| Crystal | Symmetry | System | Functional | Remark | Electron band mass [m0] |
|---|---|---|---|---|---|
| orthorhombic silicon diphosphide | Pnma | isolated sheet, 2 layers | HISS | doubtful | 0.47 |
| FeHg2KCl8 | P-1 | - | r²SCAN+U+rVV10 | - | 50.00 |
| PuHCl3 | P-1 | - | r²SCAN+rVV10 | - | 21.00 |
| K2S3 | Cmc21 | - | r²SCAN+rVV10 | - | 0.61 |
| C17H12ClNO5 | P-1 | - | r²SCAN+rVV10 | - | 17.00 |
| HgZn4Te5 | R3m | +1% uniaxial strain along [0001] | r2SCAN meta-GGA | - | 0.08 |
| ZrTlKS3 | P2_1/m | - | r²SCAN+rVV10 | - | 1.10 |
| Ca2AcPaSb4 | P2/m | - | r²SCAN+rVV10 | - | 0.79 |
| RuCuSr2O6 | Cm | - | r2SCAN meta-GGA | - | 3.70 |
| GaBN2 | P3m1 | - | DFT (PBEsol) | - | 0.38 |
| CuCeOS | P4/nmm | - | r2SCAN meta-GGA | - | 1.30 |
| lanthanum pyrosilicate | P2_1/c | - | r2SCAN meta-GGA | - | 0.73 |